First-principles data

crystal & space group & theory & remark & result \\
\hline
monoclinic CoGe & - & r2SCAN meta-GGA & - & total spin moment per formula unit 0.00 μB \\
CrCaO$_{2}$ & P4/mmm, no. 123 & optB88-vdW & not the ground state & total spin moment per formula unit 3.02 μB \\
alpha-AlO$_{2}$H & - & r2SCAN meta-GGA & - & net magnetic moment 0.00 μB per formula unit \\
Heusler Co$_{2}$FeGe & Fm$\bar{3}$m, no. 225 & PBEsol+SOC & - & total spin moment per formula unit 5.50 μB \\